First-principles data

## Rb3(SH)2(SeH) in #14
r²SCAN+rVV10 results
unit cell volume: 953.3 Å³
number of atoms in the cell: 36
volume per atom: 26.48 Å³

## Ni4Pd5Cu in #83
r²SCAN results
unit-cell volume (Z = 1): 129.9 Å³

## Li3Te2 in #99
HSE06 results
unit cell volume: 120.1 Å³
number of atoms in the cell: 5

## α-Cd3P2 in #137
PBE0 results
volume of the conventional unit cell: 954.0 Å³
number of atoms in the cell: 40

## Ba4Fe4(PO4)(SO4)7 in #1
r²SCAN+U results
cell volume V: 652.3 Å³
number of formula units Z: 1

## La2Ru2Al in #71
PBEsol results
volume of the unit cell (Z = 2): 211.4 Å³

## La4Zn5P in #63
r²SCAN results
unit cell volume (Z = 4): 1024 Å³

## TiO2 in #166
CHGNet 0.3.0+D3(BJ) (machine-learned potential) results
unit cell volume (hexagonal axes, 18 atoms): 442.3 Å³

## Ta2NbC3 in #12
PBEsol results
unit cell volume: 263.2 Å³
number of formula units Z: 4

## wolframite-type ScTaO4
SevenNet-0 (machine-learned potential) results
cell volume: 144.0 Å³
number of formula units Z: 2

## Fe6In2B in #189
r²SCAN results
volume of the unit cell: 121.3 Å³
number of atoms in the cell: 9

## Fe3PtN in Pm-3m
r²SCAN results
volume of the unit cell (Z = 1): 56.90 Å³

## HfZrRh2P2 in #160
PBEsol results
cell volume (hexagonal axes): 310.0 Å³
number of formula units Z: 3

## Fe2CoIr in Fm-3m
r²SCAN+rVV10 results
unit cell volume: 200.8 Å³
number of formula units Z: 4

## SnSi3 in #166
PBE results
conventional cell volume (hexagonal axes, 24 atoms): 575.6 Å³

## Ti4Pt4Sn3Si in #215
LDA results
unit-cell volume: 219.3 Å³
number of formula units Z: 1
volume per atom: 18.28 Å³

## Ti2HfC in P63/mmc
PET-OMat-S (machine-learned potential) results
conventional cell volume (Z = 2): 123.4 Å³

## Ca12Fe8Zr8GeSi3O48 in #82
r²SCAN+U results
unit cell volume: 2022 Å³
number of formula units Z: 2
volume per atom: 12.64 Å³

## YAgSi in P63mc
LDA results
conventional cell volume (Z = 2): 115.0 Å³
volume per atom: 19.17 Å³

## CoPt2Ni in #65
PET-OMat-S (machine-learned potential) results
unit cell volume: 214.0 Å³
number of atoms in the cell: 16

## In4Co4BiSb3 in #215
AM05 results
unit cell volume (Z = 1): 232.9 Å³

## LiBaYSe3 in #63
r²SCAN+rVV10 results
cell volume (24 atoms): 628.1 Å³

## ScFeB4 in Pbam
r²SCAN results
cell volume V: 205.4 Å³
number of atoms in the cell: 24
volume per atom: 8.560 Å³

## LaIrBN in #129
r²SCAN results
cell volume: 113.8 Å³
number of formula units Z: 2

## CsIS2O in #8
HSE06 results
unit cell volume (Z = 2): 315.6 Å³
volume per atom: 31.56 Å³

## Ga3Al2As3Sb2 in #119
PET-OMat-S (machine-learned potential) results
unit cell volume: 524.5 Å³
number of atoms in the cell: 20

## NaCl-type BaTe
r²SCAN results
volume of the conventional unit cell: 352.1 Å³
number of atoms in the cell: 8

## SnGe2SiTe8 in #81
HSE06 results
remark: doubtful: it relaxed to a cell whose proportions differ from the given one's by over 8%
unit cell volume: 445.4 Å³
number of formula units Z: 1

## BaCu2HfS4 in #23
rMS-RPBEl results
unit cell volume: 402.1 Å³
number of formula units Z: 2
volume per atom: 25.13 Å³

## CuSnO2 in #99
PBE+D3(BJ) results
remark: doubtful
conventional cell volume: 61.19 Å³
number of atoms in the cell: 4

## Ti2Mn in #227
r²SCAN results
unit-cell volume (Z = 32): 1500 Å³

## Zr4Al5 in #139
r²SCAN results
volume of the unit cell: 341.8 Å³
number of atoms in the cell: 18